DFT results

CsPt5SnTe2 in Cmmm, temperature: 800, phases: crystal / DFT-r2SCAN / mean atomic volume of the crystalline phase from first-principles MD at 800 K: 24.65 Å^3/atom